compound	space group	case	experiment	method	remark	result
amorphous Si-C-H-O (19 at.% C, 16 at.% H and 7 at.% O, balance Si, 2.457 g/cm3)	-	-	-	r²SCAN+rVV10	a learned potential made the glass	isochoric specific heat capacity from harmonic phonons at 100 K 0.237 kJ/(kg K); isochoric specific heat capacity from harmonic phonons at 150 K 0.410 kJ/(kg K); isochoric specific heat capacity from harmonic phonons at 200 K 0.560 kJ/(kg K); isochoric specific heat capacity from harmonic phonons at 250 K 0.683 kJ/(kg K); isochoric specific heat capacity from harmonic phonons at room temperature 0.780 kJ/(kg K); isochoric specific heat capacity from harmonic phonons at 400 K 0.916 kJ/(kg K)
CsRb2MoCl6	Pmmn, orthorhombic	-	-	r²SCAN+U+rVV10	-	magnetic moment per atom 0.00 Bohr magnetons per atom
NaBr·H2O	Pmma, orthorhombic	-	-	r²SCAN+rVV10	-	energy above the hull (EAH) 6 meV/atom; cohesive energy of the solid 3.38 eV per atom; calculated density 2.60 g/cm^3
YMoC2	Pnma, orthorhombic	-	-	r2SCAN	-	magnetic moment per atom 0.00 Bohr magnetons per atom
I-4 Zr3Te(110)/Fm-3m MnSe(100)	-	-	-	r²SCAN+rVV10 with HSE06 band edges	this method failed a lab check: a barrier's change between two metals on one substrate	electron barrier height 0.74 eV; hole barrier height 1.45 eV
BaAu4Ga4	I4/m	-	-	phonons alone in r²SCAN, at 300 K	-	electron λ_mfp (300 K, r2SCAN) 9.9 nm
ScZrNiPt	F-43m, cubic	-	-	r2SCAN	-	Drude plasma energy ħΩ_p 5.07 eV; r.m.s. Fermi speed 4.70 ×10⁵ m/s; ρλ 9.27 ×10⁻¹⁶ Ω m²
3R-molybdenum sulfoselenide	R3m, rhombohedral	sulfur self-interstitial, growth conditions giving the lowest defect formation energy	-	r²SCAN+rVV10 with HSE06 band edges	-	formation energy at the VBM for charge state +1 3.62 eV; formation energy at the VBM for charge state 0 3.40 eV; formation energy at the VBM for charge state -2 6.83 eV
HfPd5Ag2	I4/mmm, tetragonal	-	-	r2SCAN	-	formation enthalpy -0.49 eV per atom
RhSbS	Pbca, orthorhombic	-	RhSbS (pyrite type, P213): density = 7.79 g/cm³ (298 K, ordered, X-ray density)	r2SCAN	-	energy above the hull (EAH) 7 meV/atom; cohesive energy of the solid 4.32 eV per atom; calculated density 7.51 g/cm^3; formation energy per atom including spin-orbit coupling -0.665 eV per atom
Hf6Co23	Fm-3m, cubic	-	-	PBEsol+DMFT at 600 K with a fixed double counting	-	magnetic-ion PDOS normalized to the total DOS at the poorer DMFT gap edge (0 when the gap is absent or determined by a wide band) 0.00 %; mean long-time local moment on cobalt in dynamical mean-field theory 0.53 μ_B
SrCu4P3	P4/mmm, tetragonal	-	-	r2SCAN	-	ratio of absorption cross-section to particle volume for a small sphere suspended in water at wavelengths of 400 to 700 nm 9.3 μm²/μm³; ratio of absorption cross-section to particle volume for a small sphere suspended in water at wavelengths of 700 to 1350 nm 13 μm²/μm³